Computed values

We ran HSE06 on Hg₇Se₆Te [R3m] and found that its unit cell volume (hexagonal axes) is 1272 Å³ and its number of atoms in the cell is 42.

When WSeS [R3m] is calculated with vdW-DF3-opt2, the unit cell volume (hexagonal axes, Z = 3) is 172.0 Å³ and the volume per atom is 19.11 Å³.

When Co₂Ru [P3̄m1] is calculated with PET-OMat-S (machine-learned potential) (remark: not the ground state), the unit cell volume is 36.26 Å³ and the number of atoms in the cell is 3.

We ran r2SCAN on Bi₄AlIn₃ [Pm] and found that its unit cell volume (8 atoms) is 295.0 Å³.

We ran PET-OMat-S (machine-learned potential) on Zn₄SSeTe₂ [R3m] and found that its unit cell volume (hexagonal axes) is 615.7 Å³ and its number of formula units Z is 3.

When Au₅Ag₄Pd [P4/mmm] is calculated with r2SCAN, the unit cell volume is 171.2 Å³ and the number of atoms in the cell is 10.

When Bi₂ZrCa [R3̄m] is calculated with PET-OMat-S (machine-learned potential), the unit cell volume (hexagonal axes, Z = 3) is 364.1 Å³.

When Co₂Y₂Ca [R3̄m] is calculated with r2SCAN, the unit cell volume (hexagonal axes) is 403.6 Å³, the number of formula units Z is 3 and the volume per atom is 26.91 Å³.

When C12H19N3O2 [P-1] is calculated with r2SCAN+rVV10, the unit cell volume is 582.5 Å³, the number of atoms in the cell is 72 and the volume per atom is 8.090 Å³.

We ran PBE on ZrHfSe4 [P-4m2] and found that its unit cell volume is 144.5 Å³, its number of formula units Z is 1 and its volume per atom is 24.08 Å³.

When In₂CaSb [P4/mmm] is calculated with HISS, the unit cell volume is 108.9 Å³ and the number of formula units Z is 1.

We ran PBE on V₂Nb₂TaN₅ [R3m] and found that its unit cell volume (hexagonal axes, 30 atoms) is 299.7 Å³.

When TiAg₂S₂Te [Cmc2₁] is calculated with MACE-MPA-0 (machine-learned potential), the unit cell volume is 632.5 Å³ and the number of atoms in the cell is 24.

When NbSiO4 [P2] is calculated with PBEsol, the unit cell volume is 319.6 Å³ and the number of formula units Z is 3.

When CaScSe2 [R-3m] is calculated with r2SCAN, the unit cell volume (hexagonal axes) is 273.6 Å³, the number of formula units Z is 3 and the volume per atom is 22.80 Å³.

We ran r2SCAN+rVV10 on BaGeO(TeO3)2 [Ama2] and found that its unit cell volume is 627.0 Å³, its number of atoms in the cell is 44 and its volume per atom is 14.25 Å³.

When VMnO₄ [C2/c] is calculated with r2SCAN+U, the unit cell volume (Z = 4) is 292.1 Å³ and the volume per atom is 12.17 Å³.

When Ga₂MgGeO₆ [C2/c] is calculated with r2SCAN, the unit cell volume is 848.8 Å³ and the number of atoms in the cell is 80.

When Ni₂TaAl [P4/mmm] is calculated with HSE06, the unit cell volume is 51.30 Å³ and the number of atoms in the cell is 4.

When InSc₂N₃ [Cmcm] is calculated with HISS+SOC, the unit cell volume (Z = 4) is 278.1 Å³ and the volume per atom is 11.59 Å³.

We ran LDA on AlN [Fm-3m] and found that its unit cell volume is 64.87 Å³, its number of atoms in the cell is 8 and its volume per atom is 8.109 Å³.

When TiAsTe [Immm] is calculated with r2SCAN+D4, the unit cell volume (12 atoms) is 240.6 Å³ and the volume per atom is 20.05 Å³.

We ran r2SCAN on In₄Co₂Zr₄Mg [P2/m] and found that its unit cell volume is 223.7 Å³ and its number of formula units Z is 1.

When CdZnSe2 [Pmn21] is calculated with Stillinger-Weber (force field), the unit cell volume is 200.9 Å³, the number of formula units Z is 2 and the volume per atom is 25.11 Å³.

We ran vdW-DF-C09 on Bi₂In₂S₅ [P3̄m1] and found that its unit cell volume (Z = 1) is 216.8 Å³ and its volume per atom is 24.09 Å³.

We ran r2SCANh on Cu₂₃BiAgAs₇S₃₂ [P4̄2m] and found that its unit cell volume is 1185 Å³ and its number of atoms in the cell is 64.

When Ga₅N₂P₃ [Imm2] is calculated with PBEsol, the unit cell volume is 323.4 Å³ and the number of formula units Z is 2.

When HgPdTl₂I₆ [C2/m] is calculated with r2SCAN+SOC, the unit cell volume is 812.2 Å³ and the number of atoms in the cell is 20.

When L12 GaFe₃ [Pm3̄m] is calculated with PBEsol, the unit cell volume is 46.59 Å³, the number of atoms in the cell is 4 and the volume per atom is 11.65 Å³.

When BeIrCe [P4/nmm] is calculated with r2SCAN, the unit cell volume (Z = 2) is 108.7 Å³.

We ran HSE06 on ZnBa₂Ge [Fm3̄m] and found that its unit cell volume (16 atoms) is 536.3 Å³.

When RbKPb2Sb2 [P4mm] is calculated with vdW-DF-cx, the unit cell volume is 238.2 Å³, the number of formula units Z is 1 and the volume per atom is 39.69 Å³.